First-principles data

compound; space group; method; unit cell volume (Z = 2) [Å³]
intermetallic ZrCu; P21/m, No. 11; r2SCAN+rVV10; 69.00